DFT results

crystal  symmetry  case  method  result
ordered Sn0.25Ge0.5Si0.25  No. 7  neutral missing Sn atom, Sn-rich regime  r2SCAN  energy of formation 3.2 eV
BaThWN4  No. 11  -  r2SCAN  d_NN(W–N) 1.82 Å; d_NN(Th–N) 2.38 Å; d_NN(Ba–N) 2.69 Å